Computed values

1. Al3GaAs4 in R3m: DFT-PBE volume of the unit cell (hexagonal axes) 566.3 Å³, number of atoms in the cell 24
2. tetragonal Na$_{2}$PbTiO$_{4}$ in #129: DFT (r2SCAN) volume of the unit cell 253.0 Å³, number of atoms in the cell 16
3. rock-salt nickelous oxide: rigid-ion Morse (force field) (remark: not the ground state) volume of the unit cell (Z = 4) 73.54 Å³
4. orthorhombic CoIr$_{6}$Ga$_{5}$ in #71: DFT (r2SCAN) volume of the unit cell 327.8 Å³, number of atoms in the cell 24, volume per atom 13.66 Å³
5. trigonal Sb$_{4}$TeSe$_{3}$Br$_{4}$ in #156: r²SCAN+D4 volume of the unit cell 373.7 Å³, number of formula units Z 1
6. CuIn2SbSe2 in I-4m2: DFT-PBEsol volume of the unit cell (Z = 2) 328.5 Å³, volume per atom 27.38 Å³
7. hexagonal Y$_{4}$CdSi$_{3}$O$_{13}$ in #173: DFT (r2SCAN) volume of the unit cell (Z = 2) 510.7 Å³, volume per atom 12.16 Å³
8. cubic BaB$_{6}$ (barium boride) in #221: revTPSS volume of the unit cell 76.65 Å³, number of formula units Z 1
9. tetragonal WRh$_{2}$Al in #123: DFT (r2SCAN) volume of the unit cell 55.54 Å³, number of atoms in the cell 4, volume per atom 13.89 Å³
10. monoclinic La$_{2}$NiZnO$_{6}$ in #12: PET-OMat-S (machine-learned potential) volume of the unit cell (20 atoms) 237.7 Å³, volume per atom 11.89 Å³
11. CsK2As in Fm-3m: r²SCAN+rVV10 volume of the unit cell 548.0 Å³, number of formula units Z 4
12. hexagonal CaHfSe$_{3}$ in #194: r²SCAN+rVV10 volume of the unit cell (10 atoms) 262.7 Å³, volume per atom 26.27 Å³
13. orthorhombic Pd$_{4}$AuSnAs$_{2}$ in #71: DFT (r2SCAN) (remark: doubtful: it relaxed to a cell whose proportions differ from the given one's by over 8%) volume of the unit cell 277.5 Å³, number of atoms in the cell 16, volume per atom 17.34 Å³
14. Hf in Im-3m: DFT (r2SCAN) volume of the unit cell (2 atoms) 44.17 Å³, volume per atom 22.08 Å³
15. RbPO3 in Pnma: hybrid DFT (HSE06) volume of the unit cell 365.6 Å³, number of formula units Z 4
16. PbSiGe6 in I-4: DFT (r2SCAN) volume of the unit cell (Z = 2) 389.2 Å³
17. PtIn2 in Fm-3m: DFT (r2SCAN) volume of the unit cell (12 atoms) 263.5 Å³, volume per atom 21.96 Å³
18. B4 magnesium monoxide: rigid-ion Morse (force field) volume of the unit cell (4 atoms) 48.24 Å³, volume per atom 12.06 Å³
19. tetragonal BeCdGeTe$_{4}$ in #82: mBEEF volume of the unit cell (Z = 2) 435.3 Å³
20. rhombohedral NaUSn$_{2}$S$_{6}$ in #146: r²SCAN+rVV10 volume of the unit cell (hexagonal axes) 746.1 Å³, number of atoms in the cell 30
21. orthorhombic Na$_{2}$GeO$_{3}$ (sodium metagermanate) in #36: r²SCAN+rVV10 volume of the unit cell 325.4 Å³, number of formula units Z 4
22. orthorhombic GeSeS in #59: DFT (r2SCAN) volume of the unit cell (6 atoms) 150.1 Å³
23. BaAlF5 in P212121: DFT (r2SCAN) volume of the unit cell (Z = 4) 375.2 Å³
24. tetragonal Ba$_{2}$SrHf$_{3}$O$_{9}$ in #123: CHGNet 0.3.0 (machine-learned potential) volume of the unit cell 219.9 Å³, number of atoms in the cell 15